First-principles data

iridium telluride (IrTe2) (P-3m1, #164); rev-vdW-DF2; volume of the conventional unit cell (Z = 1): 73.71 Å³
CoSb(PO4)2 (P-1); r²SCAN+U+rVV10; volume of the conventional unit cell (48 atoms): 580.3 Å³; volume per atom: 12.09 Å³
magnesium aluminum oxide (Mg6AlO8) (Fm-3m, #225); r²SCAN; volume of the conventional unit cell: 583.2 Å³; number of formula units Z: 4; volume per atom: 9.720 Å³
barium uranium oxide (BaU2O7) (I4/mmm, #139); r²SCAN; volume of the conventional unit cell (20 atoms): 296.8 Å³; volume per atom: 14.84 Å³
Cd4Zn4Se7Te (Pmm2); HSE06; volume of the conventional unit cell: 426.3 Å³; number of formula units Z: 1; volume per atom: 26.64 Å³
CdK2GeO4 (I-4, #82); SevenNet-l3i5 (machine-learned potential); volume of the conventional unit cell (Z = 2): 281.4 Å³
Y2MgRh4Si3 (P-4m2); r²SCAN; volume of the conventional unit cell (10 atoms): 169.0 Å³
yttrium scandium indium sulfide (YSc2In3S6) (C2/m, #12); vdW-DF-cx; volume of the conventional unit cell: 551.6 Å³; number of formula units Z: 2; volume per atom: 22.98 Å³
ZnSr3N2O (P4/mmm, #123); TM; volume of the conventional unit cell (Z = 1): 128.7 Å³; volume per atom: 18.39 Å³
Nb-Cu compound NbCu3 (Pm-3m, #221); WC; volume of the conventional unit cell: 53.27 Å³; number of atoms in the cell: 4
V-W-Mo compound V2WMo2 (R-3m, #166); r²SCAN; volume of the conventional unit cell (hexagonal axes): 219.9 Å³; number of formula units Z: 3
Mg3Zn5SSe7 (Pm); GGA-PBE; volume of the conventional unit cell: 389.5 Å³; number of formula units Z: 1
InYSi2O7 (C2, #5); r²SCAN; volume of the conventional unit cell (22 atoms): 274.6 Å³
1T-HfTe2 (P-3m1); HSE06+D3(BJ); volume of the conventional unit cell (Z = 1): 84.20 Å³; volume per atom: 28.07 Å³
Mo2SSe3 (P2/m, #10); PBE+D3(BJ); volume of the conventional unit cell: 229.5 Å³; number of formula units Z: 2
hafnium aluminum carbide (HfAlC2) (R-3m, #166); LAK; volume of the conventional unit cell (hexagonal axes, Z = 3): 135.6 Å³
NiPdGe (P-62m); r²SCAN; volume of the conventional unit cell (9 atoms): 120.3 Å³; volume per atom: 13.37 Å³
Ag2BaGeSe4 (I222, #23); r²SCAN; volume of the conventional unit cell: 434.1 Å³; number of formula units Z: 2; volume per atom: 27.13 Å³
beryllium mercury telluride (BeHg3Te4) (Amm2, #38); LDA; volume of the conventional unit cell: 485.3 Å³; number of atoms in the cell: 16; volume per atom: 30.33 Å³
NdPt2B (P6222); r²SCAN; volume of the conventional unit cell: 205.8 Å³; number of atoms in the cell: 12
BAl3P2As2 (Cmm2); GGA-PBEsol; volume of the conventional unit cell (16 atoms): 306.4 Å³
calcium molybdenum oxide (CaMoO3) (Cmcm, #63); MACE-MPA-0 (machine-learned potential) (remark: doubtful: it relaxed to a cell whose proportions differ from the given one's by over 8%); volume of the conventional unit cell (20 atoms): 247.9 Å³
barium strontium beryllium nitride (BaSrBe4N4) (P4/mbm, #127); r²SCAN+rVV10; volume of the conventional unit cell: 501.2 Å³; number of formula units Z: 4
platinum germanide (PtGe) (F-43m, #216); MACE-MPA-0 (machine-learned potential); volume of the conventional unit cell (Z = 4): 174.5 Å³